When ordered Sn0.375Ge0.625S [Cm] (Cm chemical order, 38% hetero-pairs) is calculated with SOGGA (remark: doubtful: it includes the strain energy of another functional's geometry), the enthalpy of formation is -0.3 eV atom⁻¹.

When potassium cerium copper phosphide (KCeCu2P2) [P-3m1] is calculated with r2SCAN, the free-carrier plasma frequency is 0.93 eV, the root-mean-square Fermi velocity is 1.56 ×10⁵ m/s, the electrical resistivity times electron MFP is 121 ×10⁻¹⁶ Ω m², the lowest plasma frequency ωp is 0.08 eV, the plasma frequency along the direction where it is highest is 1.13 eV and the product of bulk resistivity and mean free path (ρ0λ) along the optimal axis is 80.7 ×10⁻¹⁶ Ω m².

When YSbS3 [P2_1/m] is calculated with r2SCAN+rVV10, the average phonon frequency of the Y atoms is 140 cm^-1, the average phonon frequency of the Sb atoms is 110 cm^-1 and the average phonon frequency of the S atoms is 224 cm^-1.

When magnesium gallium nitride (MgGaN) [P4/nmm] is calculated with r2SCAN (remark: without LO-TO splitting), the highest phonon wavenumber at q = 0 (without LO–TO splitting) is 778 cm^-1.

When Rb2FeSe2O6 [R-3m] is calculated with OFR2, the net spin moment is 0.4 Bohr magnetons per atom.

We ran r2SCAN on the Fe-Rh compound Fe5Rh [Cmmm] and found that its elastic constant C44 is 117 GPa, its elastic constant C55 is 89.4 GPa and its elastic constant C66 is 49.8 GPa.

When the Ba-Ir-Cu compound BaIrCu2 [R3m] is calculated with r2SCAN, the reflectance at 450 nm is 51 %, the reflectance at 550 nm is 51 %, the reflectance at 633 nm is 48 % and the reflectance at 650 nm is 49 %.

When germanium on the arsenic site (site 2 of 2) in cesium molybdenum arsenide (Cs2Mo3As3) [P-6m2] (1 out of 12) is calculated with r2SCAN, the ΔE_sub is 1.2 eV.

We ran r2SCAN+rVV10 on amorphous Ge13Se56S31 (remark: a learned potential made the glass; this method failed its lab check; its conductivities tend to be low) and found that its thermal conductivity at 600 K from Allen-Feldman theory is 0.126 W/mK.

We ran HSE06 on neutral iron on the nickel site (site 4 of 4) in Fe-Co-Ni compound Fe4Co5Ni7 [P2/m] (supercell size: 32 atoms, reference: pure elements) (remark: doubtful: it includes the strain energy of another functional's geometry) and found that its energy of formation is 0.5 eV.

We ran an optimally tuned hybrid (PBE-based, with a spin-orbit correction) on copper tungsten telluride (Cu2WTe4) [I-42m] and found that its computed difference between the minimum direct gap and the fundamental gap with the optimally tuned hybrid functional is 0.25 eV.

When Rb2PtBrCl3 [Amm2] is calculated with r2SCAN+rVV10, the elastic constant C11 is 24.9 GPa, the elastic constant C12 is 10.9 GPa, the elastic constant C13 is 10.6 GPa, the elastic constant C22 is 26.7 GPa, the elastic constant C23 is 9.8 GPa and the elastic constant C33 is 22.0 GPa.

When zinc tin sulfide (Zn2SnS4) [I-42m] is calculated with a calculation of effective masses (r2SCAN on HSE06's structure, without spin-orbit coupling), the electron DOS mass is 0.28 m0, the hole density-of-states effective mass is 1.59 m0, the direction-averaged hole mass is 1.02 m0, the smallest splitting between the lowest and next conduction bands near the conduction band minimum is 1.33 eV, the m*e along the lightest axis is 0.28 m0 and the effective electron mass mn* in the direction of largest mass is 0.32 m0.

We ran r2SCAN on Ca2Pd4Ge3Bi [P-4m2] and found that its Bi 6s orbital occupancy per atom is 1.7, its EF-referenced center of mass of the occupied Bi 6s partial DOS is -11.31 eV, its Bi 6p orbital occupancy per atom is 3.4 and its EF-referenced center of mass of the occupied Bi 6p partial DOS is -3.53 eV.

When Pnma YF3(010) on I-42d CuGaS2(110) is calculated with r2SCAN+rVV10, the interfacial work of separation is 0.269 J/m², the shortest interatomic distance across the interface is 1.89 angstrom and the interfacial dipole is -0.374 eV.

We ran r2SCAN on Cu2InGaS4 [I-4] (remark: signs depend on the cell's orientation) and found that its ionic Pockels tensor component r41^ion is 1.12 pm/V, its ionic Pockels tensor component r63^ion is 1.07 pm/V, its ionic Pockels tensor component r51^ion is -0.08 pm/V and its ionic Pockels tensor component r13^ion is -0.15 pm/V.

When orthorhombic perovskite BaTiO3(100) on cubic InP(100), coincidence cell 2 is calculated with r2SCAN+rVV10, the interfacial work of separation is 1.26 J/m², the shortest interatomic distance across the interface is 2.10 angstrom and the interfacial dipole is 0.196 eV.

We ran r2SCAN+rVV10 on ordered Mg0.25Cd0.75S (100) [P-43m] (half a plane of Cd termination above 2 S) and found that its surface energy σ is 0.8 J/m².

When PrNdO2S [P3m1] is calculated with HSE06 (remark: 4f levels left out), the computed direct band gap is 4.51 eV.

When Ba2As2S5 (210) [Pca2_1] (half a plane of As2S10 termination above AsS) is calculated with r2SCAN+rVV10, the surface energy σ is 0.5 J/m².

When niobium on the hafnium site in a-Hf33.33O66.67 (at.%) (mean across sites) is calculated with HSE06 (remark: this method failed its lab check; a learned potential made the glass), the Anderson effective correlation energy U for the 0 charge state is 0.80 eV.

When calcium silver antimonide (CaAgSb) [P6_3mc] is calculated with r2SCAN+rVV10 shifted to the HSE06 gap, the computed excess of the optical onset over the energy gap is 0.71 eV, the direct absorption onset at α = 10 μm⁻¹ is 1.75 eV, the direct optical absorption coefficient α at λ = 589 nm is 20 per μm and the η_max of an ideal 0.5 μm thick solar cell (direct transitions only) is 9.4 %.

When Ti2Cr4Zn3C3 [C2/c] is calculated with r2SCAN, the C 2p orbital occupancy per atom is 3.3 and the EF-referenced center of mass of the occupied C 2p partial DOS is -4.36 eV.

We ran the Bethe-Salpeter equation for an X-ray absorption spectrum (on r2SCAN's bands) on wurtzite-derived Zn2PN3 and found that its σ_abs at the first P K-edge XAS peak (BSE) is 0.67 Mb.

When barium calcium tin selenide (Ba2CaSnSe4) [P2/m] is calculated with r2SCAN+rVV10 (remark: has imaginary modes), the minimum phonon frequency (negative if imaginary) is -33 cm^-1, the highest phonon frequency ω_max is 212 cm^-1 and the highest Γ-point LO phonon wavenumber is 212 cm^-1.

When conduction electrons in strontium lanthanum tantalum oxide (Sr2LaTa3O11) [Immm] is calculated with HSE06+SOC, the 600 K Seebeck coefficient when doped to 1e+18 carriers per cubic centimeter is -663 uV/K, the 600 K Seebeck coefficient when doped to 1e+19 carriers per cubic centimeter is -465 uV/K, the 600 K Seebeck coefficient when doped to 1e+20 carriers per cubic centimeter is -272 uV/K and the 600 K Seebeck coefficient when doped to 1e+21 carriers per cubic centimeter is -107 uV/K.

We ran r2SCAN+rVV10 on Fm-3m MgSe(100) on Fm-3m NaH(100) and found that its interfacial work of separation is 0.329 J/m², its shortest interatomic distance across the interface is 1.96 angstrom and its interfacial dipole is 0.978 eV.

We ran BEEF-vdW on Cd substituting for Zn in defect chalcopyrite ZnGa2Se4 [I-4] (1 in 5) (remark: doubtful: it includes the strain energy of another functional's geometry) and found that its ΔE_sub is 0.3 eV.

We ran r2SCAN shifted to the HSE06 gap on SmTbCF2 [P3m1] and found that its long-wavelength limit of the optical refractive index n∞ is 2.55, its ion-clamped dielectric constant is 6.51, its real part of the complex refractive index at 589 nm is 3.15, its zero-frequency electronic birefringence Δn(0) is 0.268, its Δn(589 nm) is 0.584 and its direct absorption onset at α = 1 μm⁻¹ is 1.88 eV.

When zirconium antimonide (ZrSb2) [I4/mcm] is calculated with r2SCAN, the Bader volume averaged over Zr sites is 15.9 Å³ and the Bader volume averaged over Sb sites is 28.7 Å³.

We ran r2SCAN+rVV10 on orthorhombic La4O4Se3(100) on tetragonal BaAl2Te4(100), coincidence cell 2 and found that its interfacial work of separation is 0.266 J/m², its shortest interatomic distance across the interface is 3.23 angstrom and its interfacial dipole is -0.523 eV.

When scandium niobium vanadium oxide (Sc7NbV8O32) [C2] is calculated with r2SCAN, the bulk modulus B0 is 155 GPa.